- Rb3Ce3CrSe8 [R-3m]: r²SCAN+rVV10 spin polarisation of the current 100 %
- Ba1 Cs2 F7 Na2 [C2/m]: r2SCAN spin polarisation of the current -60 %